Simulation summary

| Compound | Space group | Case | Functional | Remark | Result | expt. |
|---|---|---|---|---|---|---|
| LaNiPdAs2 | No. 129 | - | r²SCAN | - | field gradient Vzz (La) -1.97 ×10²¹ V/m²; field gradient's asymmetry (La) 0.00; quadrupole coupling size (La) 9.79 MHz; highest NQR line (La) 2.10 MHz; field gradient Vzz (Ni) -0.57 ×10²¹ V/m²; field gradient's asymmetry (Ni) 0.00 | - |
| P42/mnm MgF2(110) on P63mc AlN(10-10) | - | - | r²SCAN+rVV10 | - | work of separation 1.59 J/m²; shortest distance across 1.79 Å; interface dipole 0.248 eV | - |
| HgMn6S7 | No. 119 | - | GGA-PBEsol | - | formation energy -0.34 eV per atom | - |
| C24H20AlCl4P | I-4 | - | r²SCAN+rVV10 | - | hole mass (in the ab plane) 16 m_e; hole mass (along c) 4.2 m_e | - |
| Ca5YMg4 | No. 47 | - | r²SCAN | - | log moment slope with log volume 0.10; hydrostatic bulk modulus 26.6 GPa | - |
| zinc-blende beryllium telluride | - | under uniaxial strain of -0.75% in the [001] direction | N12-SX | - | calculated smallest direct gap 4.377 eV | unstrained BeTe (F-43m): smallest direct gap = 4.1 eV (298 K) |
| CdInSbTe | No. 160 | H interstitial, in the growth limit that most favours this defect | r²SCAN+rVV10 with HSE06 band edges | - | formation energy with Fermi level at valence band top (charge +1) 1.05 eV; formation energy with Fermi level at valence band top (charge 0) 1.86 eV; formation energy with Fermi level at valence band top (charge -1) 2.83 eV | - |
| Co3Ni4Ir2 | No. 12 | - | r²SCAN | - | magnetic moment 1.20 μB per atom | - |
| HgZn3S4 | No. 31 | - | r²SCAN + spin-orbit coupling | - | undoped Seebeck coefficient (900 K) -687 μV/K | - |
| Pt2NbGe2 | I4/mmm | - | PET-OMat-S (machine-learned potential) | - | lowest optical phonon at the zone centre (negative if imaginary) -45.23 cm⁻¹ | - |
| thallium vanadium sulfide | No. 217 | - | r²SCAN and r²SCAN+rVV10 | - | highest polar longitudinal frequency 486 cm-1 | - |
| Ta6CrRu | No. 139 | - | r²SCAN | - | plasma frequency 5.68 eV; rms Fermi velocity 5.94 ×10⁵ m/s; resistivity times mean free path 9.63 ×10⁻¹⁶ Ω m²; lowest plasma frequency 4.23 eV; highest plasma frequency 6.28 eV; resistivity times mean free path along best axis 7.98 ×10⁻¹⁶ Ω m² | - |
| VWMoPd | No. 129 | - | SOGGA | - | calculated band gap 0.00 eV | - |
| CdAuP | P63/mmc | on the lattice of CaAuP | r²SCAN | - | mean distance to the nearest neighbour 2.695 Å; mean distance from the Cd site to its 12 nearest neighbours 3.163 Å | - |
| Ge4Si3C | Pm | - | GGA-PBEsol | - | lowest optical phonon at the zone centre (negative if imaginary) 50.33 cm⁻¹ | - |
| BaSn2O2(OH)2 | No. 11 | O-site vacancy, crystallographic site 4f, (x, y, z) = (0.15, 0.5, 0.72) | DD-RSH-CAM | further charges may be stable | transition level above valence band (+2/+1) 1.07 eV; transition level below conduction band (+2/+1) 2.26 eV; transition level above valence band (+1/0) 1.67 eV; transition level below conduction band (+1/0) 1.66 eV | - |
| Sr2Hf3O8 | C2/m | Li on Sr's site | r²SCAN with HSE06 band edges | - | zero phonon line (electron capture at charge 0) 4.69 eV; relaxation energy (electron capture at charge 0) 1.38 eV; mean phonon energy (electron capture at charge 0) 47 meV; lower bound on the Huang Rhys factor (electron capture at charge 0) 29.5; classical barrier to nonradiative capture (electron capture at charge 0) 1.99 eV; emission peak if radiative (electron capture at charge 0) 3.31 eV | - |
| Pt3Si2 | No. 63 | - | r²SCAN | - | mean Bader charge (Pt) -0.79 e; mean Bader charge (Si) 1.18 e | - |
| CsMnP2S7 | No. 5 | - | r²SCAN+rVV10 | - | quadrupole coupling size (Mn) 18.7 MHz; highest NQR line (Mn) 5.58 MHz; field gradient Vzz (P) 3.29 ×10²¹ V/m²; field gradient's asymmetry (P) 0.63 | - |
| La3PuO8 | No. 63 | - | r²SCAN | - | magnetic moment 0.00 μB per atom | - |
| BaAgTeF | No. 129 | inner-shell 1s electrons of F atoms, reference: LiF, in space group 225 | r²SCAN | - | binding energy shift 2.83 eV; initial state part of the shift 4.57 eV; screening part of the shift -1.74 eV | - |
| a-AlHfO (atomic ratio Al:Hf:O = 25:12.5:62.5) | - | Zr-on-Al substitution, ⟨…⟩ over sites | r²SCAN | the same calculation in HSE06 failed its lab check; a learned potential made the glass | transition level above valence band (+1/0) 3.83 eV; transition level above valence band (0/-1) 4.08 eV; transition level above valence band (+1/-1) 3.96 eV | - |
| Ba3Pb2SbO9 | No. 2 | - | r²SCAN | - | resistivity times mean free path along worst axis 59.1 ×10⁻¹⁶ Ω m² | - |
| Mn3SnGe2 | P6/mmm | - | PBEsol+DMFT at 600 K with a fixed double counting | - | magnetic ions' share of the states at the poorer edge of the gap by DMFT, taken as 0 if there is no gap or a wide band sets it 0.00 % | - |
| BaIr3Ga2 | No. 191 | - | r²SCAN | - | states at the Fermi level 0.50 per eV per atom | - |
| Ti3AuZn2 | No. 123 | - | r²SCAN | - | absorption of a small sphere in water (400 to 700 nm) 17 μm²/μm³; absorption of a small sphere in water (700 to 1350 nm) 6.3 μm²/μm³ | - |
| C13H12ClN3O3S | No. 2 | - | r²SCAN+rVV10 | - | formation energy -0.21 eV per atom | - |
| NiZn/c-BN(001) metal-semiconductor junction | - | - | r²SCAN | - | interface energy 4.63 J/m² | - |
| TmWO4Br | P-1 | - | HSE | - | electronic permittivity 3.50; refractive index 1.87; birefringence 0.080; reflectance below the gap 0.092; electronic polarisability 13.2 Å³ per formula unit | - |
| Fe6GeSi | No. 123 | - | r²SCAN | - | electrons per atom (filled shells, Si 3p) 3.3; band centre from the Fermi level (filled shells, Si 3p) -4.76 eV | - |
| hexagonal lanthanum(III) oxide | - | Sr-Y pair (Sr(La)–Y(La)) | HSE | the host may rearrange around Sr_La–Y_La(+1); shallow levels aren't counted | highest stable charge 1 e | - |
| CuCoGaO4 | Imma | - | r²SCAN+U | - | hole mass (along a) 1.1 m_e; hole mass (along b) 1.3 m_e | - |